First-principles data

Pb2Se5 (lead selenide) (space group P1)
functional: r2SCAN and r2SCAN+rVV10
wavenumber of the highest-lying longitudinal polar phonon: 250 cm⁻¹

BaSrFe4O8 (space group P-31m)
functional: PBEsol+U
wavenumber of the highest-lying longitudinal polar phonon: 817 cm⁻¹

Mn2FeF6 (space group P42/mnm)
functional: r2SCAN+U and HSE06
wavenumber of the highest-lying longitudinal polar phonon: 511 cm⁻¹

In2Sn3S7 (indium tin sulfide) (space group P21/m)
functional: r2SCAN
wavenumber of the highest-lying longitudinal polar phonon: 320 cm⁻¹